| crystal | space group | system | functional | remark | formation energy for E<sub>F</sub> in the middle of the band gap [eV] |
|---|---|---|---|---|---|
| WSeS | P-3m1 | Se on W's site, in the growth that favours it most | r²SCAN+rVV10 with HSE06 band edges | - | 3.75 |
| Zn4P6N12S | I-43m | Nd on Zn's site, in equilibrium with the phases into which the crystal would decompose | r²SCAN with HSE06 band edges | - | 1.35 |
| chalcopyrite BeSiN2 | I-42d | Be on Si's site, in the growth that favours it most | r²SCAN with HSE06 band edges | - | 2.98 |
| GaGeTe | R-3m | Ga vacancy, in the growth that favours it most | r²SCAN+rVV10 with HSE06 band edges | further charges may be stable | 0.99 |
| Mg<sub>4</sub>ZnSe<sub>5</sub> | R3m | Al substituting for Mg (Al<sub>Mg</sub>), 3a site (0, 0, 0.4), most favorable growth conditions for the defect | r²SCAN+rVV10 with HSE06 band edges | - | -0.49 |
| BaLa<sub>2</sub>In<sub>2</sub>O<sub>7</sub> | P4<sub>2</sub>/mnm | Pr substituting for La (Pr<sub>La</sub>), at the allowed chemical potentials that minimize its formation energy | r²SCAN with HSE06 band edges | - | -0.03 |
| NaLuS<sub>2</sub> | R-3m | Mg substituting for Na (Mg<sub>Na</sub>), at the allowed chemical potentials that minimize its formation energy | r²SCAN with HSE06 band edges | further charges may be stable | -0.75 |
| Sr<sub>5</sub>CaAl<sub>2</sub>O<sub>8</sub>F<sub>2</sub> | Fmm2 | Cl substituting for O (Cl<sub>O</sub>), 16e position (0.14, 0.15, 0.83), grown under conditions most conducive to this defect | r²SCAN with HSE06 band edges | - | 1.76 |